r²SCAN+DMFT at 600 K with a fixed double counting predicts that Ta$_{2}$VC$_{2}$ in R$\bar{3}$m has a relative DMFT spectral weight of the magnetic ions at the poorer gap edge (taken as 0 for no gap or a gap set by a wide band) of 0.00 % and an electronic heat capacity coefficient by DMFT of 3.95 mJ/(mol K²).
r2SCAN gives CsTlO$_{2}$ in R$\bar{3}$m a molar heat capacity at constant volume at 50 K of 32.0 J/(mol K), a molar heat capacity at constant volume at 100 K of 57.2 J/(mol K), a molar heat capacity at constant volume at 200 K of 82.0 J/(mol K), a molar heat capacity at constant volume at 298 K of 90.8 J/(mol K), a molar heat capacity at constant volume at 600 K of 97.2 J/(mol K) and a molar heat capacity at constant volume at 1000 K of 98.8 J/(mol K).
a learned potential, harmonic, on a structure that the potential relaxed and DFT didn't gives Ba$_{6}$Ga$_{2}$O$_{8}$(O$_{2}$) in I4/m an ω$_{upper}$/ω$_{lower}$ of the lowest phonon gap (MLIP, 1 if none) of 1.17, a zero-point energy from a machine-learned potential of 48.7 meV per atom and a vibrational entropy at 298 K from a machine-learning potential of 499 J/(mol K).
r2SCAN gives LaCu$_{2}$Zn in R3m a hull distance of 61 meV per atom, an atomisation energy per atom of 3.49 eV/atom, a DOS at E$_{F}$ of 0.82 per eV per atom, a Sommerfeld parameter γ from the bare DOS at E$_{F}$ of 7.68 mJ/(mol K²) and a density of 7.07 g/cc.
r2SCAN predicts that Mg$_{3}$Ni$_{4}$In in P4/mmm has a hull distance of 46 meV per atom, an atomisation energy per atom of 3.40 eV/atom, a DOS at E$_{F}$ of 0.49 per eV per atom, a Sommerfeld parameter γ from the bare DOS at E$_{F}$ of 9.28 mJ/(mol K²) and a density of 6.24 g/cc.
r²SCAN+U gives K$_{2}$MnF$_{5}$·H$_{2}$O in P2$_{1}$/m a molar heat capacity at constant volume at 50 K of 57 J/(mol K), a molar heat capacity at constant volume at 100 K of 119 J/(mol K), a molar heat capacity at constant volume at 200 K of 182 J/(mol K), a molar heat capacity at constant volume at 298 K of 209 J/(mol K), a molar heat capacity at constant volume at 600 K of 240 J/(mol K) and a molar heat capacity at constant volume at 1000 K of 253 J/(mol K).
r2SCAN predicts that Na4LiPa3S8 in R-3m has a hull distance of 39 meV per atom, an atomisation energy per atom of 4.76 eV/atom, a DOS at E$_{F}$ of 0.39 per eV per atom, a Sommerfeld parameter γ from the bare DOS at E$_{F}$ of 14.9 mJ/(mol K²), a density of 4.76 g/cc and a formation energy per atom including spin-orbit coupling of -1.718 eV/atom.
PBEsol+DMFT predicts that the (110) surface of IrRhZnGa in F-43m (4.2 Å film) has an electronic heat capacity coefficient of 8.020 mJ/(mol K²).
r2SCAN predicts that YMg$_{5}$Pt in Cmcm has a hull distance of 3 meV per atom, an atomisation energy per atom of 3.06 eV/atom, a DOS at E$_{F}$ of 0.41 per eV per atom, a Sommerfeld parameter γ from the bare DOS at E$_{F}$ of 6.79 mJ/(mol K²), a density of 4.38 g/cc and a formation energy per atom including spin-orbit coupling of -0.428 eV/atom.
r2SCAN predicts that Hf3Co4Zn in R-3m has a hull distance of 6 meV per atom, an atomisation energy per atom of 5.26 eV/atom, a DOS at E$_{F}$ of 0.33 per eV per atom, a Sommerfeld parameter γ from the bare DOS at E$_{F}$ of 6.32 mJ/(mol K²), a density of 11.87 g/cc and a formation energy per atom including spin-orbit coupling of -0.334 eV/atom.
r2SCAN predicts that Ag$_{3}$In$_{2}$Ga in Cmcm has a hull distance of 69 meV per atom, an atomisation energy per atom of 2.69 eV/atom, a DOS at E$_{F}$ of 0.35 per eV per atom, a Sommerfeld parameter γ from the bare DOS at E$_{F}$ of 4.86 mJ/(mol K²) and a density of 8.46 g/cc.
r²SCAN+U gives Cu3MgFe2O8 in R-3m a 50 K vibrational entropy of 8 J/(mol K), a 100 K vibrational entropy of 46 J/(mol K), a 200 K vibrational entropy of 153 J/(mol K), a 298 K vibrational entropy of 251 J/(mol K), a 600 K vibrational entropy of 463 J/(mol K) and a 1000 K vibrational entropy of 634 J/(mol K).
r²SCAN+rVV10 gives chalcopyrite InGaSb$_{2}$ a 50 K vibrational entropy of 28.4 J/(mol K), a 100 K vibrational entropy of 68.0 J/(mol K), a 200 K vibrational entropy of 125.6 J/(mol K), a 298 K vibrational entropy of 163.2 J/(mol K), a 600 K vibrational entropy of 231.2 J/(mol K) and a 1000 K vibrational entropy of 282.0 J/(mol K).
r2SCAN gives Y3Pt2Sn3 in P-62m a hull distance of 67 meV per atom, an atomisation energy per atom of 5.22 eV/atom, a DOS at E$_{F}$ of 0.41 per eV per atom, a Sommerfeld parameter γ from the bare DOS at E$_{F}$ of 7.76 mJ/(mol K²), a density of 8.96 g/cc and a formation energy per atom including spin-orbit coupling of -1.017 eV/atom.
r2SCAN predicts that Y$_{2}$O$_{2}$(SeO$_{4}$) in I4$_{1}$/acd has a molar heat capacity at constant volume at 50 K of 23.4 J/(mol K), a molar heat capacity at constant volume at 100 K of 68.4 J/(mol K), a molar heat capacity at constant volume at 200 K of 133.2 J/(mol K), a molar heat capacity at constant volume at 298 K of 167.4 J/(mol K), a molar heat capacity at constant volume at 600 K of 205.2 J/(mol K) and a molar heat capacity at constant volume at 1000 K of 216.9 J/(mol K).
r2SCAN gives RhAsTe in P2$_{1}$3 a 50 K vibrational entropy of 6.0 J/(mol K), a 100 K vibrational entropy of 26.7 J/(mol K), a 200 K vibrational entropy of 65.4 J/(mol K), a 298 K vibrational entropy of 92.4 J/(mol K), a 600 K vibrational entropy of 143.1 J/(mol K) and a 1000 K vibrational entropy of 180.9 J/(mol K).
PBEsol+DMFT predicts that IrNi3Se8 in P-3m1 has an electronic heat capacity coefficient of 10.46 mJ/(mol K²).
r2SCAN gives Au5Zn8 with Ni on 4 of 10 Au sites and Sn on 2 of 16 Zn sites (remark: it fails the test of stability) a volumetric change from elements to compound of -5.34 %, a formation enthalpy of -0.193 eV/atom and a decomposition energy (compound minus competing phases) of 0.022 eV/atom.
PBEsol+DMFT gives ZrNbW$_{4}$Cr$_{2}$N$_{4}$ in I4mm an electronic heat capacity coefficient of 12.11 mJ/(mol K²).
r2SCAN gives Hg2CuTi-type Mn$_{2}$NiAl a hull distance of 32 meV per atom, an atomisation energy per atom of 3.99 eV/atom, a DOS at E$_{F}$ of 0.49 per eV per atom, a Sommerfeld parameter γ from the bare DOS at E$_{F}$ of 4.64 mJ/(mol K²) and a density of 6.31 g/cc.
r²SCAN, harmonic, at constant volume predicts that TaO(AsO$_{4}$) in C2 has a r2SCAN harmonic phonon heat capacity at 298 K of 125.3 J/(mol K).
r2SCAN gives LaTcNiSi$_{2}$ in I$\bar{4}$m2 a hull distance of 0.0 meV per atom, an atomisation energy per atom of 5.57 eV/atom, a DOS at E$_{F}$ of 0.69 per eV per atom, a Sommerfeld parameter γ from the bare DOS at E$_{F}$ of 8.15 mJ/(mol K²) and a density of 6.73 g/cc.
PBEsol+DMFT predicts that Mo$_{3}$Co$_{3}$Cu in R3m (at 16 GPa) has an electronic heat capacity coefficient of 27.027 mJ/(mol K²).
PBEsol+DMFT gives PtCoGa in P$\bar{1}$ an electronic heat capacity coefficient of 32.22 mJ/(mol K²).